WNbAl$_{10}$ [P312]; LDA; unit-cell volume 182.5 Å³; number of atoms in the cell 12
GeSiO$_4$ [Pmn2$_1$]; rigid-ion Morse (force field); unit cell volume 106.4 Å³; number of atoms in the cell 12
LiCl [P63mc]; PBEsol; unit-cell volume 80.47 Å³; number of atoms in the cell 4; volume per atom 20.12 Å³
ruthenium(IV) sulfide [P4$_2$/mnm]; WC; unit-cell volume (6 atoms) 103.2 Å³; volume per atom 17.20 Å³
ZrCu$_2$Al$_5$ [I4/mmm]; r²SCAN; unit cell volume 240.3 Å³; number of formula units Z 2
Mg3Sc2Ru [P4/mmm]; PBEsol; conventional cell volume 123.5 Å³; number of atoms in the cell 6; volume per atom 20.58 Å³
Ru$_8$GeSi$_7$ [R3]; PBE; unit cell volume (hexagonal axes, 48 atoms) 645.3 Å³
CSi$_9$ [Cm]; PBE; cell volume V 360.9 Å³; number of formula units Z 2
Cd$_5$Hg$_2$S$_7$ [R3m]; Stillinger-Weber (force field); unit cell volume (hexagonal axes) 1047 Å³; number of formula units Z 3
InBAsSb [Pmm2]; PBE; cell volume V (4 atoms) 94.71 Å³
SrNi$_4$P$_2$ [Cmmm]; r²SCAN; unit cell volume (Z = 2) 209.0 Å³; volume per atom 14.93 Å³
ScHfMn$_4$ [F$\bar{4}$3m]; PET-OMat-S (machine-learned potential); volume of the unit cell 335.8 Å³; number of atoms in the cell 24
K$_2$LiAsO$_4$ [P2$_1$2$_1$2$_1$]; PBEsol; volume of the conventional unit cell (Z = 4) 508.2 Å³
sodium bismuth disulfide [R$\bar{3}$m]; PBE; unit-cell volume (hexagonal axes, Z = 3) 293.5 Å³
LaYO$_2$I$_2$ [Imma]; PBE+D3(BJ); unit cell volume 591.6 Å³; number of atoms in the cell 24; volume per atom 24.65 Å³
TaMoCo$_5$Al [Amm2]; HISS (remark: doubtful: the cell may not be fully relaxed); conventional cell volume 186.5 Å³; number of atoms in the cell 16